{"formula": "Sn2ZnIr2RhY3", "sg": "Amm2", "xc": "DFT (r2SCAN)", "energy above hull [meV/atom]": 34, "cohesive energy [eV/atom]": 5.29, "states at Fermi level [per eV per atom]": 0.57, "unenhanced Sommerfeld coefficient [mJ/(mol K²)]": 12.15, "density [g/cm³]": 9.57, "formation energy with spin-orbit coupling [eV/atom]": -0.830}
{"formula": "RhRuZr2", "sg": "P4/mmm", "xc": "DFT (r2SCAN)", "energy above hull [meV/atom]": 41, "cohesive energy [eV/atom]": 6.53, "states at Fermi level [per eV per atom]": 0.69, "unenhanced Sommerfeld coefficient [mJ/(mol K²)]": 6.52, "density [g/cm³]": 9.18}